Calculated properties

At the PET-OMAD-S (machine-learned potential) level, Cd$_{2}$Hg$_{2}$MgSe$_{5}$ [C2/m] shows a volume of the unit cell of 444.3 Å³ and a number of formula units Z of 2.

According to PET-OMAD-S (machine-learned potential), AgTi [P4/mmm] has a unit cell volume of 32.46 Å³, a number of formula units Z of 1 and a volume per atom of 16.23 Å³.

According to SevenNet-0 (machine-learned potential), Al$_{6}$Cu$_{4}$NiRu [P2/m] has a unit-cell volume (Z = 1) of 165.6 Å³.

At the r2SCAN level, AlAsC$_{2}$Hf$_{4}$ [P-6m2] shows a conventional cell volume of 129.6 Å³ and a number of formula units Z of 1.